Task: estimate the r²SCAN result for V7Mo (space group R-3m).
Answer: average QTAIM atomic volume of V 12.9 Å³ and average QTAIM atomic volume of Mo 18.8 Å³

Q: What does r²SCAN give for Cs3O4V (space group Pnma)?
A: The average QTAIM atomic volume of Cs is 34.6 Å³, the average QTAIM atomic volume of V is 7.6 Å³ and the average QTAIM atomic volume of O is 18.3 Å³.

Task: estimate the r²SCAN result for CaMgNi4 (space group F-43m).
Answer: average QTAIM atomic volume of Ca 11.9 Å³, average QTAIM atomic volume of Mg 6.2 Å³ and average QTAIM atomic volume of Ni 16.4 Å³

Task: estimate the r²SCAN+rVV10 result for Au2InSbSe4 (space group P1).
Answer: average QTAIM atomic volume of Au 27.8 Å³, average QTAIM atomic volume of In 20.4 Å³, average QTAIM atomic volume of Sb 25.8 Å³ and average QTAIM atomic volume of Se 30.9 Å³

Task: estimate the r²SCAN+U result for GeMnO5Pr (space group P-1).
Answer: average QTAIM atomic volume of Pr 16.7 Å³, average QTAIM atomic volume of Mn 8.1 Å³, average QTAIM atomic volume of Ge 7.8 Å³ and average QTAIM atomic volume of O 13.6 Å³

Q: What does r²SCAN+rVV10 give for C6H18Cl2N18NiO4 (space group P3)?
A: The average QTAIM atomic volume of Ni is 9.1 Å³, the average QTAIM atomic volume of C is 6.5 Å³, the average QTAIM atomic volume of O is 15.8 Å³, the average QTAIM atomic volume of N is 12.6 Å³, the average QTAIM atomic volume of H is 3.6 Å³ and the average QTAIM atomic volume of Cl is 19.1 Å³.

Q: What does r²SCAN give for GePd2Sn (space group Pmc21)?
A: The average QTAIM atomic volume of Pd is 18.2 Å³, the average QTAIM atomic volume of Sn is 18.5 Å³ and the average QTAIM atomic volume of Ge is 16.7 Å³.

Q: What does r²SCAN give for Au5Sc4Zr (space group Pmmm)?
A: The average QTAIM atomic volume of Sc is 11.0 Å³, the average QTAIM atomic volume of Zr is 15.2 Å³ and the average QTAIM atomic volume of Au is 27.1 Å³.